First-principles data

- Ba(OH)<sub>2</sub> (P-3m1, no. 164): GLLB-SC computed offset of the lowest direct bandgap above the fundamental bandgap with the GLLB-SC functional 0.15 eV